{"formula": "Pt5Rh6Ru", "sg": "Immm", "xc": "r²SCAN", "L* (CIELAB colour)": 91, "color coordinate a*": 0.00, "color parameter b*": 2, "CIE 1976 a,b chroma": 2}
{"formula": "Au8Ge2Zn", "sg": "C2/m", "xc": "r²SCAN", "formation energy [eV per atom]": 0.0}
{"formula": "NO5Sc5", "sg": "C2/m", "case": "(100) surface, 4.7 Å slab", "xc": "SevenNet-0 (machine-learned potential)", "surface energy per unit area [J m⁻²]": 2.0}
{"formula": "CoFeScTi", "sg": "F-43m", "xc": "r²SCAN", "L* (CIELAB colour)": 77, "color coordinate a*": 1, "color parameter b*": -3, "CIE 1976 a,b chroma": 3}